Simulation summary

monoclinic potassium hexachlorostannate / DFT (r2SCAN) / density: 2.65 g/cm³ / energy above competing phases: -106 meV/atom / cohesive energy: 3.14 eV/atom; vs lab value: K2SnCl6 (cubic, Fm-3m): density = 2.71 g/cm³